Simulation summary

## Ca3YPt4 (space group I4/mmm), -0.75% uniaxial strain along [001]
HSE06 results
density of states within about 0.2 eV of the Fermi energy: 0.271 states/eV per atom
strain energy E$_s$: 0.266 meV/atom
longitudinal stress in uniaxial tension (+) or compression (−): -0.585 GPa

## TaCuSi$_2$ (space group P4/nmm)
BLYP results
density of states within about 0.2 eV of the Fermi energy: 0.183 states/eV per atom

## Nb$_2$TaSiGe$_5$ (space group C2), under biaxial strain of -2.4% in the (001) plane
HSE06 results
density of states within about 0.2 eV of the Fermi energy: 0.314 states/eV per atom
strain energy E$_s$: 23.02 meV/atom
mean in-plane stress σ$_∥$ (positive = tensile): -10.37 GPa

## YIn$_2$S$_3$ (space group P$\bar{3}$m1)
HSE06 results
density of states within about 0.2 eV of the Fermi energy: 0.344 states/eV per atom
G$_{Hill}$: 19.39 GPa
Hill-averaged Young's modulus: 51.26 GPa
second-order elastic constant C$_{11}$: 78.23 GPa
second-order elastic constant C$_{12}$: 28.88 GPa
second-order elastic constant C$_{13}$: 34.22 GPa

## WB (space group I4$_1$/amd), at the lattice parameters of MnB
r²SCAN results
density of states within about 0.2 eV of the Fermi energy: 0.218 states/eV per atom
G$_{Hill}$: 407.8 GPa
Hill-averaged Young's modulus: 1043 GPa
second-order elastic constant C$_{11}$: 1119 GPa
second-order elastic constant C$_{12}$: 593.0 GPa
second-order elastic constant C$_{13}$: 559.5 GPa
experiment: unstrained WB (β, orthorhombic Bf CrB-type, Cmcm): Young's modulus 608 GPa

## HfSnS$_2$Te$_2$ (space group P3m1), +3% strain along the [11$\bar{2}$0] axis, no transverse cell relaxation
LDA results
density of states within about 0.2 eV of the Fermi energy: 0.227 states/eV per atom

## Cr$_3$Rh$_7$ (space group C2/m)
r²SCAN results
remark: not the ground state
density of states within about 0.2 eV of the Fermi energy: 0.952 states/eV per atom
spin polarization near E$_F$: 30.75 %
largest atomic spin magnetic moment: 2.955 μ_B

## ZrPd (space group P4/nmm), at the lattice parameters of NbPd
PBEsol results
density of states within about 0.2 eV of the Fermi energy: 0.776 states/eV per atom
G$_{Hill}$: 63.59 GPa
Hill-averaged Young's modulus: 173.7 GPa
second-order elastic constant C$_{11}$: 249.8 GPa
second-order elastic constant C$_{12}$: 218.3 GPa
second-order elastic constant C$_{13}$: 170.5 GPa

## PtAgF$_6$ (space group R$\bar{3}$), +3% strain along the [1$\bar{1}$00] axis, no transverse cell relaxation
r²SCAN results
density of states within about 0.2 eV of the Fermi energy: 1.024 states/eV per atom
strain energy E$_s$: 0.649 meV/atom
longitudinal stress in uniaxial tension (+) or compression (−): 1.171 GPa

## θ-TaN (space group P-6m2)
HSE06 results
density of states within about 0.2 eV of the Fermi energy: 0.022 states/eV per atom

## TaP (space group Cmcm), ε$_{biax}$ = +2% in the (001) plane, all other strains zero
PBEsol results
density of states within about 0.2 eV of the Fermi energy: 0.474 states/eV per atom
Fermi velocity averaged over the Fermi surface: 4.930 10⁵ m/s
strain energy E$_s$: 16.13 meV/atom
mean in-plane stress σ$_∥$ (positive = tensile): 8.207 GPa

## TaIr$_2$Cu (space group P4/mmm)
SG4 results
density of states within about 0.2 eV of the Fermi energy: 0.191 states/eV per atom
Fermi velocity averaged over the Fermi surface: 5.557 10⁵ m/s
isotropically averaged Drude plasma energy: 3.535 eV
ω$_p$ (basal plane): 3.664 eV
intraband plasma frequency ω$_p$ (E ∥ c): 3.263 eV
directionally averaged resistivity–mean free path product: 26.06 10⁻¹⁶ Ω m²